Calculated properties

[PBE] HfWN2 (space group #187): atomic volume = 11.1 Å^3/atom
[PBE] HCC–Si(O)(O)–CH2–Si–H surface dimer: destabilization energy from strain and crowding = 0.79 eV per dimer, IP = 3.65 eV
[PBEsol] HfZrV2N4 (space group P4/mmm): elastic tensor component C13 = 88.10 GPa, elastic tensor component C33 = 573.3 GPa, elastic tensor component C44 = 123.3 GPa, max. atomic spin moment ms = 0.726 μ_B, VRH Poisson's ratio = 0.242, longitudinal wave speed cL in a polycrystal = 7.383 km/s
[r2SCAN+rVV10] Na2CaHg (space group #99): total magnetic moment per atom = 0.00 Bohr magnetons per atom